Formula & Space group & Theory & Unit cell volume [Å³] & Number of formula units Z & Volume per atom [Å³] \\
\hline
Co$_4$NbTa & #164 & GGA-PBE & 152.1 & 2 & 12.68 \\